Within r2SCAN meta-GGA, NaBa2Ca2B3N6 (space group C2/m) is found to have a density of 3.77 g/cm³, an energy above competing phases of 7 meV/atom and a cohesive energy of 5.27 eV/atom.
Within r2SCAN meta-GGA, NaInP2Se6 (space group P-31c) is found to have a density of 4.20 g/cm³, an energy above competing phases of -25 meV/atom and a cohesive energy of 3.07 eV/atom.
Within GGA-PBEsol, a (110)-oriented surface of Pt7Ge (space group Fm-3m) is found to have a surface energy of 1.83 J/m2.
Within r2SCAN meta-GGA, a (150)-oriented surface of Bi2OS2 (space group Cmc21) (terminated by a half-occupied layer of O2S2 over Bi, from the bulk band edges) is found to have a surface ionization energy of 5.29 eV.
Within HSE06 hybrid DFT, AgZnGaS3 (space group Cm) is found to have a theoretical least direct gap of 1.98 eV and a theoretical band gap with spin-orbit coupling of 1.93 eV.
Within GFN1-xTB (tight binding), W2NbS5Te (space group P3m1) (remark: without LO-TO splitting) is found to have a top optical phonon of 426 cm-1.
Ni2GaS4 (space group Fd-3m) was studied in HSE06 hybrid DFT, where its volume equals 16.4 Å³/atom.
IrSbS (space group Pca21) (at 600 K) was studied in r2SCAN meta-GGA, where its lattice thermal conductivity equals 9.8 W/(m K), its isotopically pure lattice thermal conductivity equals 9.9 W/(m K), its lattice thermal conductivity in 100 nm grains equals 6.0 W/(m K), its lattice thermal diffusivity equals 4.6 mm²/s, its isochoric heat capacity equals 2.16 MJ/(m³ K) and its heat capacity weighted anharmonic linewidth percent of frequency equals 0.59.
Within r²SCAN+rVV10, Cs6K3AlSb4 (space group P63/mmc) is found to have an energy of formation of -0.64 eV/atom.
Hf4MnRh3 (space group P4/mmm) was studied in r2SCAN meta-GGA, where its elastic constant (C11) equals 260 GPa, its elastic constant (C12) equals 165 GPa, its elastic constant (C13) equals 131 GPa, its elastic constant (C33) equals 308 GPa, its elastic constant (C44) equals 60.7 GPa and its elastic constant (C66) equals 67.8 GPa.
C12H22N2O2S2 (space group P-1) was studied in r²SCAN+rVV10 shifted to the HSE06 gap, where its onset of direct absorption at 1 per μm equals 5.46 eV, its theoretical onset above band gap equals 0.05 eV, its onset of direct absorption at 10 per μm equals 6.03 eV, its direct absorption at 589 nm equals 0.00 per μm and its efficiency of an ideal solar cell 0.5 μm thick by direct absorption equals 0.0 %.
stannite Cu2CdSnS4 (at 6 GPa) was studied in PET-MAD-S 1.6 (machine-learned potential), where its lowest optical phonon at the zone centre (negative if imaginary) equals 47.19 cm⁻¹.
Within r²SCAN+rVV10, Pr2(C2O4)3·6H2O (space group P-1) is found to have an elastic constant (C45) of -4.2 GPa, an elastic constant (C46) of -2.5 GPa and an elastic constant (C56) of 3.6 GPa.
A bromine-on-sulfur substitution (BrS) (site 1 of 3) in Pt4S4SeTe3 (space group Cm) (1 in 12) was studied in DFT-LDA (remark: doubtful: it includes the strain energy of another functional's geometry), where its substitution energy equals 0.47 eV.
BeTe (space group P42/mnm) was studied in r2SCAN meta-GGA, where its lowest optical phonon at the zone centre (negative if imaginary) equals 24.44 cm⁻¹, its mean lattice thermal conductivity at 300 K equals 26.49 W/(m K), its lattice thermal conductivity across the c axis at 300 K equals 20.85 W/(m K), its lattice thermal conductivity along the c axis at 300 K equals 37.77 W/(m K) and its mean lattice thermal conductivity at 300 K with a single isotope of each element equals 32.27 W/(m K).
Within MS-B86bl, the (010) surface of Hg3Zn2Te5 (space group Imm2) (11.2 Å film) (remark: doubtful: it includes the strain energy of another functional's geometry) is found to have a surface energy of 0.07 J/m2.